Calculated properties

At the DFT (r2SCAN) level, Cs2LuAgBr6 (space group Fm-3m) shows a formation energy of -1.92 eV/atom.